DFT results

DFT (r2SCAN) run on ScZrMoTc3 (space group R3m, rhombohedral), spin-orbit: if heavy finished: ωln = 15.3 meV, intrinsic London penetration depth from r²SCAN, with any correction for spin-orbit coupling = 57 nm, clean-limit coherence length (r2SCAN, with any SOC correction) = 35 nm, superconducting gap variation across the Fermi surface (r2SCAN, SOC-corrected where applicable) = 44 %, electron–phonon coupling constant times mean square phonon energy (r2SCAN, including any spin–orbit correction) = 294 meV²
DFT-PBEsol run on Al3Ti4N7 (space group P3m1, trigonal) finished: ωln = 26.7 meV, intrinsic London penetration depth = 86 nm, superconducting coherence length in the clean limit = 28 nm, superconducting gap variation over the Fermi surface = 40 %, λ⟨ω²⟩ = 970 meV²